Computed values

compound  symmetry  system  functional  remark  result
ZnCdMnNbO6  P1  spins alternating (010) planes  DFT-r2SCAN  -  net magnetization 0.0 μB/atom
HfZrO4  Pc  Al on Hf's site next to Ta on Hf's site, an ordered alloy  DFT-HSE06  some electrons of Al_Hf–Ta_Hf(-5) may be the host's own; Al_Hf–Ta_Hf(-5) may not be converged; shallow levels aren't counted  lowest charge at which the defect is stable -5 e
fluorite-type PtSn2  -  absolute temperature 600 K  DFT-r2SCAN  -  cubic anharmonic force as a percentage of the harmonic force at classical thermal displacements 30; percentage of the inverse lifetime of heat-carrying phonons due to four-phonon collisions 15; Wigner coherence term as a percentage of total κ_L 7
NdZn3  Pnma  -  DFT-r2SCAN  -  L* 79; CIELAB a* 3; b* 0.00; C* 3